Computed values

We ran r2SCAN shifted to the HSE06 gap on Li3Sb (Fm-3m) and found that its 589 nm absorption coefficient due to k-conserving transitions is 0.00 per μm and its maximum theoretical PV efficiency for a 0.5-micrometer-thick absorber (direct absorption only) is 1.1 %.
We ran r2SCAN shifted to the HSE06 gap on Tl4AgZn3F12 (Im-3m) and found that its 589 nm absorption coefficient due to k-conserving transitions is 8.6 per μm and its maximum theoretical PV efficiency for a 0.5-micrometer-thick absorber (direct absorption only) is 27.1 %.
We ran r2SCAN+U shifted to the HSE06 gap on Fe₂GeO₄ (I4₁/a, tetragonal) and found that its 589 nm absorption coefficient due to k-conserving transitions is 0.00 per μm and its maximum theoretical PV efficiency for a 0.5-micrometer-thick absorber (direct absorption only) is 3.1 %.
We ran r2SCAN shifted to the HSE06 gap with spin–orbit coupling on AgBa₂Bi (Fm-3m, cubic) and found that its 589 nm absorption coefficient due to k-conserving transitions is 39 per μm and its maximum theoretical PV efficiency for a 0.5-micrometer-thick absorber (direct absorption only) is 2.1 %.
We ran r2SCAN+U shifted to the HSE06 gap on BiCo₄Cu₃O₁₂ (Im-3, cubic) and found that its 589 nm absorption coefficient due to k-conserving transitions is 0.45 per μm and its maximum theoretical PV efficiency for a 0.5-micrometer-thick absorber (direct absorption only) is 17.0 %.